{"formula": "Na2BaAl4Si4O16", "sg": "Iba2", "case": "for T = 300 K", "xc": "r2SCAN", "median MFP of heat-carrying phonons [nm]": 24, "median phonon group velocity (heat-carrying modes) [km/s]": 3.0, "median relaxation time of heat-carrying phonons [ps]": 8.8}
{"formula": "BaCdPF", "sg": "R-3m", "xc": "r2SCAN", "shear modulus μ [GPa]": 32, "Young's modulus [GPa]": 80}